Simulation summary

Calculations on NH4MoO3(IO3) in Pna21 with r2SCAN+U yield a field gradient Vzz (N) of 0.44 ×10²¹ V/m², a field gradient's asymmetry (N) of 0.32, a quadrupole coupling size (N) of 0.219 MHz, a highest NQR line (N) of 0.182 MHz, a field gradient Vzz (Mo) of 8.04 ×10²¹ V/m² and a field gradient's asymmetry (Mo) of 0.51.

With r2SCAN, we obtain for Fe3Ni in Immm a field gradient Vzz (Ni) of 0.81 ×10²¹ V/m², a field gradient's asymmetry (Ni) of 0.64, a quadrupole coupling size (Ni) of 3.17 MHz and a highest NQR line (Ni) of 1.69 MHz.

With r2SCAN+U, we obtain for Cu2CoO4 in Fd-3m a field gradient Vzz (Cu) of -0.68 ×10²¹ V/m², a field gradient's asymmetry (Cu) of 0.00, a quadrupole coupling size (Cu) of 3.63 MHz, a highest NQR line (Cu) of 1.82 MHz, a field gradient Vzz (Co) of 0.00 ×10²¹ V/m² and a field gradient Vzz (O) of 1.91 ×10²¹ V/m².

With r2SCAN, we obtain for ScPtZn3 in P2_1/m a field gradient Vzz (Sc) of -3.28 ×10²¹ V/m², a field gradient's asymmetry (Sc) of 0.87, a quadrupole coupling size (Sc) of 17.4 MHz and a highest NQR line (Sc) of 3.43 MHz.

With r2SCAN, we obtain for La6NiZn5 in Immm a field gradient Vzz (Ni) of -1.96 ×10²¹ V/m², a field gradient's asymmetry (Ni) of 0.56, a quadrupole coupling size (Ni) of 7.67 MHz and a highest NQR line (Ni) of 4.03 MHz.

Calculations on Mg4NiPt5 in P4/mmm with r2SCAN yield a field gradient Vzz (Ni) of 3.97 ×10²¹ V/m², a field gradient's asymmetry (Ni) of 0.00, a quadrupole coupling size (Ni) of 15.5 MHz and a highest NQR line (Ni) of 7.77 MHz.

With r2SCAN, we obtain for SrMnHfN3 in P2_1/m a field gradient Vzz (Sr) of -7.25 ×10²¹ V/m², a field gradient's asymmetry (Sr) of 0.60, a quadrupole coupling size (Sr) of 53.4 MHz, a highest NQR line (Sr) of 8.64 MHz, a field gradient Vzz (Mn) of 6.45 ×10²¹ V/m² and a field gradient's asymmetry (Mn) of 0.04.

Calculations on ScIn2I5 in Cm with r2SCAN+rVV10 yield a field gradient Vzz (Sc) of 3.08 ×10²¹ V/m², a field gradient's asymmetry (Sc) of 0.37, a quadrupole coupling size (Sc) of 16.4 MHz, a highest NQR line (Sc) of 3.47 MHz, a field gradient Vzz (In) of 4.27 ×10²¹ V/m² and a field gradient's asymmetry (In) of 0.90.

With r2SCAN, we obtain for Pt2HfSi in Cmcm a field gradient Vzz (Si) of -0.25 ×10²¹ V/m².

Calculations on Pd4Pt5Zn2 in C2/m with r2SCAN yield a field gradient Vzz (Zn) of -2.35 ×10²¹ V/m², a field gradient's asymmetry (Zn) of 0.87, a quadrupole coupling size (Zn) of 6.92 MHz and a highest NQR line (Zn) of 1.87 MHz.

Calculations on Ba2NF in R-3m with r2SCAN yield a field gradient Vzz (Ba) of 3.68 ×10²¹ V/m², a field gradient's asymmetry (Ba) of 0.00, a quadrupole coupling size (Ba) of 21.0 MHz, a highest NQR line (Ba) of 10.5 MHz, a field gradient Vzz (N) of 0.53 ×10²¹ V/m² and a field gradient's asymmetry (N) of 0.00.

Calculations on La2MgPd3Zn4 in P-4m2 with r2SCAN yield a field gradient Vzz (La) of 2.66 ×10²¹ V/m², a field gradient's asymmetry (La) of 0.43, a quadrupole coupling size (La) of 13.2 MHz, a highest NQR line (La) of 2.78 MHz, a field gradient Vzz (Mg) of -0.32 ×10²¹ V/m² and a field gradient's asymmetry (Mg) of 0.00.